Calculated properties

We ran PET-OMat-S (machine-learned potential) on Zr2W4NbHfSi8 (space group Pm, no. 6) and found that its volume of the conventional unit cell is 249.5 Å³ and its number of atoms in the cell is 16. When wurtzite CdTe (space group P63mc) is calculated with PET-MAD-S 1.6 (machine-learned potential), the volume of the conventional unit cell is 140.9 Å³, the number of atoms in the cell is 4 and the volume per atom is 35.23 Å³. When K2MgCl4 (space group I4/mmm) is calculated with PET-MAD-S 1.6 (machine-learned potential), the volume of the conventional unit cell (14 atoms) is 380.3 Å³. When MoZr7 (space group P4/mmm, no. 123) is calculated with AM05, the volume of the conventional unit cell (Z = 1) is 170.9 Å³. When GaAu4Hf (space group Cmmm, no. 65) is calculated with r²SCAN, the volume of the conventional unit cell is 211.8 Å³ and the number of atoms in the cell is 12. When MoTi3Hf2Si4 (space group Pm, no. 6) is calculated with r²SCAN, the volume of the conventional unit cell (10 atoms) is 158.7 Å³. We ran DFT-LDA on NiRh2LaB (space group P4/mmm, no. 123) and found that its volume of the conventional unit cell (Z = 1) is 70.94 Å³. When Zn2LaSi2 (space group P4/nmm, no. 129) is calculated with r²SCAN, the volume of the conventional unit cell (10 atoms) is 187.7 Å³.